{"formula": "GeSnO2", "sg": "#8", "xc": "DFT-PBEsol", "cell volume [Å³]": 122.8, "number of formula units Z": 2}
{"formula": "moncheite (PtTe2)", "xc": "DFT (LDA)", "unit cell volume (Z = 1) [Å³]": 72.34}
{"formula": "NbAg2RbS4", "sg": "#1", "xc": "r²SCAN+rVV10", "unit cell volume (16 atoms) [Å³]": 437.6, "volume per atom [Å³]": 27.35}
{"formula": "InAgPtPd", "sg": "#139", "xc": "r²SCAN+SOC", "cell volume V (Z = 4) [Å³]": 268.0}
{"formula": "RuPd3Si8", "sg": "#221", "xc": "DFT (r2SCAN)", "unit cell volume [Å³]": 186.0, "number of atoms in the cell": 12}
{"formula": "Te-I", "xc": "BEEF-vdW", "unit cell volume [Å³]": 112.3, "number of atoms in the cell": 3}
{"formula": "ZnPtSc", "sg": "#63", "xc": "DFT-PBEsol", "cell volume V [Å³]": 200.9, "number of atoms in the cell": 12}
{"formula": "TlRbTe", "sg": "#62", "xc": "r²SCAN+U", "unit cell volume [Å³]": 489.8, "number of formula units Z": 4}
{"formula": "Sr2Ni3N2", "sg": "Cmce", "xc": "DFT (r2SCAN)", "cell volume V (Z = 4) [Å³]": 485.5}
{"formula": "VRu2Pt", "sg": "P4/mmm", "xc": "DFT (r2SCAN)", "volume of the conventional unit cell (Z = 1) [Å³]": 54.96}
{"formula": "CoNi2K2F9", "sg": "#129", "xc": "r²SCAN+U", "cell volume [Å³]": 370.4, "number of atoms in the cell": 28}
{"formula": "half-Heusler RhHfAs", "xc": "DFT-PBEsol", "unit cell volume [Å³]": 218.6, "number of formula units Z": 4}
{"formula": "cubic CdS", "sg": "#216", "xc": "RPBE", "unit cell volume (Z = 4) [Å³]": 216.8}
{"formula": "LiSiF5", "sg": "#15", "xc": "DFT (r2SCAN)", "conventional cell volume (Z = 4) [Å³]": 349.2, "volume per atom [Å³]": 12.47}
{"formula": "GaAlIn2Sc2N6", "sg": "#8", "xc": "DFT-PBEsol", "unit cell volume (Z = 2) [Å³]": 321.5}
{"formula": "LiSe2", "sg": "#14", "xc": "hybrid DFT (HSE06)", "unit cell volume [Å³]": 292.6, "number of formula units Z": 4, "volume per atom [Å³]": 24.38}
{"formula": "ordered AlP0.5As0.5", "sg": "#166", "xc": "DFT-PBEsol", "cell volume V (hexagonal axes, 24 atoms) [Å³]": 407.7}
{"formula": "InAg2Au", "sg": "#164", "xc": "DFT (LDA)", "conventional cell volume [Å³]": 69.66, "number of formula units Z": 1}
{"formula": "NiAs-type SnCu", "sg": "P63/mmc", "xc": "DFT (r2SCAN)", "unit cell volume (Z = 2) [Å³]": 74.40}
{"formula": "AlGa4Cu3V12N4", "sg": "#146", "xc": "DFT-PBEsol", "unit cell volume (hexagonal axes, 72 atoms) [Å³]": 814.3}
{"formula": "Ca47Sc2Al17", "sg": "P1", "xc": "DFT (r2SCAN)", "unit cell volume [Å³]": 2132, "number of formula units Z": 1}
{"formula": "WSnO5", "sg": "#6", "xc": "DFT-PBEsol", "unit cell volume (Z = 1) [Å³]": 95.50}
{"formula": "AlGaS3", "sg": "#9", "xc": "DFT (r2SCAN)", "volume of the conventional unit cell (20 atoms) [Å³]": 437.4}
{"formula": "Al2NiCoIr2Hf2", "sg": "#115", "xc": "DFT-PBEsol", "conventional cell volume (Z = 1) [Å³]": 116.6}